DFT results

When Cs3KHg2Cl8 (space group P-3m1, trigonal) is calculated with r²SCAN+rVV10, the V/N is 35 Å^3/atom.
When K2LiTiP2 (space group Ibam, orthorhombic) is calculated with DFT-r2SCAN, the energy above the hull (EAH) is 0.0 meV per atom, the cohesive energy (E_coh) is 3.30 eV/atom and the density is 2.26 g/cm^3.
When Mg2InAsN4 (space group Pmn21) (temperature: 300, mass of: As, mass: 209.0) is calculated with Boltzmann equation in the hybrid HSE06, with As's mass set to 209, the wave-like tunneling fraction of κL at room temperature from the HSE06 Boltzmann transport equation with one element's atomic mass altered is 0.23 %, the proportion of heat-carrying phonon scattering due to 4-phonon interactions at room temperature (Peierls-Boltzmann equation, HSE06 hybrid functional, one element assigned a different mass) is 2.7 %, the MFP above which phonons carry half of the heat at room temperature (HSE06 Boltzmann transport, mass of one element altered) is 316.3 nm, the κ_lat(300 K) along the a axis from the BTE with HSE06 force constants and mass substitution on one element is 58.30 W/m·K, the lattice thermal conductivity along the b axis at room temperature from the Boltzmann transport equation in HSE06 with the atomic mass of one element changed is 34.27 W/m·K and the κph parallel to c at room temperature from the Peierls–Boltzmann equation at the HSE06 level, with one element assigned a different mass is 50.30 W/m·K.
When K2OsI2Cl4 (space group C2/m, monoclinic) is calculated with r²SCAN+rVV10, the absolute local spin moment on Os including SOC is 1.08 μ_B.
When CaGe3S4 (space group Pm, monoclinic) (-1.2% biaxial strain parallel to (010)) is calculated with rVV10, the lowest optical-branch frequency at the BZ center (negative for an imaginary mode) is 32.41 1/cm.
When a neutral silicon vacancy defect (next to 1 Ge, 4 Si, 1 Ta and 4 W) in TaWGeSi3 (space group P4mm, tetragonal) (24-atom supercell, referenced to the pure elements) is calculated with DFT-r2SCAN, the defect formation energy is 3.0 eV.
When FeIr2Pt (space group I-4m2) is calculated with DFT-r2SCAN, the Fe 3d partial density of states at the Fermi level per eV per Fe atom is 0.52, the Ir 5d partial density of states at the Fermi level per eV per Ir atom is 0.71 and the Pt 5d partial density of states at the Fermi level per eV per Pt atom is 0.36.
When LaBiO4 (space group I41/a, tetragonal) is calculated with GW (G0W0 from r²SCAN), the theoretical direct gap Eg^dir is 3.00 eV, the quasiparticle weight at the valence band maximum is 0.72, the quasiparticle weight at the conduction band minimum is 0.78, the theoretical SOC-corrected band gap is 2.97 eV and the theoretical min. direct gap (incl. SOC) is 3.02 eV.